Computed values

1. CrLaSe₃ [Pnma, no. 62]: PET-OMat-S (machine-learned potential) volume of the unit cell (20 atoms) 455.7 Å³
2. ZrNb7N8 [Pmmm]: vdW-DF-C09 volume of the unit cell 172.4 Å³, number of formula units Z 1, volume per atom 10.78 Å³
3. Al₂Si₂S₅O [Cm, no. 8]: vdW-DF3-opt1 volume of the unit cell (Z = 2) 351.0 Å³
4. Au (gold) [I4/mmm, no. 139]: PET-OMat-S (machine-learned potential) (remark: doubtful: it relaxed to a cell whose proportions differ from the given one's by over 8%) volume of the unit cell (2 atoms) 36.03 Å³
5. Au₂Ag₆Pt₁₉Ni₈Mg [P3̄m1, no. 164]: DFT-r2SCAN volume of the unit cell (36 atoms) 535.7 Å³
6. rock-salt lanthanum arsenide: DFT-r2SCAN volume of the unit cell (Z = 4) 238.5 Å³
7. Mo₂Ta [Fd3̄m, no. 227]: AM05 volume of the unit cell 397.2 Å³, number of formula units Z 8
8. tetragonal YOF [P4/nmm]: r2SCAN+D3(BJ) volume of the unit cell (6 atoms) 79.42 Å³
9. MnUBa₂S₅O [I4mm, no. 107]: DFT-r2SCAN volume of the unit cell (Z = 2) 468.4 Å³
10. Co₅Sc₄Mg [P4/mmm, no. 123]: MACE-MPA-0 (machine-learned potential) volume of the unit cell (Z = 1) 150.3 Å³
11. CrTi₂N₃ [I4/mmm, no. 139]: OFR2 volume of the unit cell 110.3 Å³, number of atoms in the cell 12, volume per atom 9.192 Å³
12. PtMoZrHf [P4mm, no. 99]: DFT-PBEsol volume of the unit cell (4 atoms) 71.17 Å³